Computed values

| Compound | Space group | Method | Result |
|---|---|---|---|
| SrVH2O | I4/mcm | r2SCAN | mean atoms-in-molecules (AIM) basin volume for Sr 16.4 Å³; mean atoms-in-molecules (AIM) basin volume for V 10.8 Å³; mean atoms-in-molecules (AIM) basin volume for O 13.3 Å³; mean atoms-in-molecules (AIM) basin volume for H 8.1 Å³ |
| Ti5Si2As2 | Cmce | r2SCAN | mean atoms-in-molecules (AIM) basin volume for Ti 10.7 Å³; mean atoms-in-molecules (AIM) basin volume for Si 20.2 Å³; mean atoms-in-molecules (AIM) basin volume for As 23.8 Å³ |
| Ca6Se5S | C2/m | r2SCAN+rVV10 | mean atoms-in-molecules (AIM) basin volume for Ca 13.7 Å³; mean atoms-in-molecules (AIM) basin volume for Se 37.4 Å³; mean atoms-in-molecules (AIM) basin volume for S 34.3 Å³ |
| monoclinic Tl₂CoCr₂Se₆ | No. 12 | r2SCAN | mean atoms-in-molecules (AIM) basin volume for Tl 29.5 Å³; mean atoms-in-molecules (AIM) basin volume for Co 10.5 Å³; mean atoms-in-molecules (AIM) basin volume for Cr 10.7 Å³; mean atoms-in-molecules (AIM) basin volume for Se 27.6 Å³ |
| Nb2VMn5B2 | P4/mbm | r2SCAN | mean atoms-in-molecules (AIM) basin volume for Nb 13.6 Å³; mean atoms-in-molecules (AIM) basin volume for V 11.1 Å³; mean atoms-in-molecules (AIM) basin volume for Mn 12.0 Å³; mean atoms-in-molecules (AIM) basin volume for B 9.8 Å³ |
| orthorhombic Hf₆ZrIn | No. 38 | r2SCAN | mean atoms-in-molecules (AIM) basin volume for Hf 21.8 Å³; mean atoms-in-molecules (AIM) basin volume for Zr 19.7 Å³; mean atoms-in-molecules (AIM) basin volume for In 27.5 Å³ |
| tetragonal HfTaMo₂ | No. 123 | r2SCAN | mean atoms-in-molecules (AIM) basin volume for Hf 14.6 Å³; mean atoms-in-molecules (AIM) basin volume for Ta 15.8 Å³; mean atoms-in-molecules (AIM) basin volume for Mo 19.5 Å³ |
| tetragonal MgHgSn₂As₄ | No. 82 | r2SCAN+rVV10 | mean atoms-in-molecules (AIM) basin volume for Mg 7.3 Å³; mean atoms-in-molecules (AIM) basin volume for Hg 28.2 Å³; mean atoms-in-molecules (AIM) basin volume for Sn 25.1 Å³; mean atoms-in-molecules (AIM) basin volume for As 34.0 Å³ |
| tetragonal Mg₄NiZn | No. 140 | r2SCAN | mean atoms-in-molecules (AIM) basin volume for Mg 9.3 Å³; mean atoms-in-molecules (AIM) basin volume for Ni 38.4 Å³; mean atoms-in-molecules (AIM) basin volume for Zn 34.9 Å³ |
| K2SrCu2Cl6 | C2/m | r2SCAN+rVV10 | mean atoms-in-molecules (AIM) basin volume for K 22.9 Å³; mean atoms-in-molecules (AIM) basin volume for Sr 18.6 Å³; mean atoms-in-molecules (AIM) basin volume for Cu 15.9 Å³; mean atoms-in-molecules (AIM) basin volume for Cl 34.2 Å³ |
| monoclinic Ga₂Te₃ | No. 14 | r2SCAN+rVV10 | mean atoms-in-molecules (AIM) basin volume for Ga 17.6 Å³; mean atoms-in-molecules (AIM) basin volume for Te 42.8 Å³ |
| orthorhombic TiMoB₄ | No. 71 | r2SCAN | mean atoms-in-molecules (AIM) basin volume for Ti 8.1 Å³; mean atoms-in-molecules (AIM) basin volume for Mo 11.9 Å³; mean atoms-in-molecules (AIM) basin volume for B 7.9 Å³ |
| triclinic NiTiO₃ | No. 1 | r2SCAN+U | mean atoms-in-molecules (AIM) basin volume for Ni 8.8 Å³; mean atoms-in-molecules (AIM) basin volume for Ti 6.9 Å³; mean atoms-in-molecules (AIM) basin volume for O 11.7 Å³ |
| cubic CoGe | - | r2SCAN | mean atoms-in-molecules (AIM) basin volume for Co 11.1 Å³; mean atoms-in-molecules (AIM) basin volume for Ge 13.1 Å³ |
| orthorhombic K₂ZnSn | No. 63 | r2SCAN | mean atoms-in-molecules (AIM) basin volume for K 26.0 Å³; mean atoms-in-molecules (AIM) basin volume for Zn 33.6 Å³; mean atoms-in-molecules (AIM) basin volume for Sn 56.2 Å³ |
| triclinic NaAg₅Cl₁₂ | No. 2 | r2SCAN+rVV10 | mean atoms-in-molecules (AIM) basin volume for Na 9.0 Å³; mean atoms-in-molecules (AIM) basin volume for Ag 16.9 Å³; mean atoms-in-molecules (AIM) basin volume for Cl 28.4 Å³ |